Hf2FeIr3 (Cmmm) by SevenNet-l3i5 (machine-learned potential) -> volume of the unit cell 193.8 Å³, number of atoms in the cell 12, volume per atom 16.15 Å³
Nb2RuSi2 (No. 127) by r²SCAN -> conventional cell volume 151.3 Å³, number of atoms in the cell 10
GeMo2N4 (Pnma) by r²SCAN -> unit cell volume 604.8 Å³, number of atoms in the cell 56, volume per atom 10.80 Å³
Ni3PtCu3 (No. 176) by r²SCAN -> unit-cell volume (Z = 2) 163.8 Å³
ScS2 (P2/c) by r²SCAN -> cell volume V 1598 Å³, number of atoms in the cell 72, volume per atom 22.20 Å³
NaSc2SbO6 (No. 146) by LDA -> unit cell volume (hexagonal axes) 350.0 Å³, number of formula units Z 3
InC4S2F2 (No. 2) by rev-vdW-DF2 -> volume of the unit cell (Z = 2) 272.8 Å³
ScRuNOF6 (No. 44) by optB86b-vdW -> unit cell volume 626.4 Å³, number of formula units Z 4
YZn3 (No. 62) by PET-OMAD-S (machine-learned potential) -> cell volume 279.9 Å³, number of atoms in the cell 16
hexagonal zinc telluride (No. 186) by HSE -> cell volume V (4 atoms) 116.0 Å³
β-brass (CuZn) (No. 221) by GGA-PBE -> conventional cell volume 26.15 Å³, number of atoms in the cell 2
Li4ZrS4 (No. 121) by SevenNet-l3i5 (machine-learned potential) -> unit-cell volume 407.9 Å³, number of formula units Z 2, volume per atom 22.66 Å³
Ba3P6N8O6 (No. 147) by GGA-PBEsol -> unit cell volume 300.3 Å³, number of atoms in the cell 23
Na4CoO3 (No. 9) by r²SCAN -> cell volume V 496.6 Å³, number of atoms in the cell 32
iron mononitride (No. 139) by HSE -> unit cell volume 37.92 Å³, number of atoms in the cell 4
zirconium(IV) sulfide (No. 166) by r2SCAN+D3(BJ) -> unit-cell volume (hexagonal axes, 9 atoms) 209.0 Å³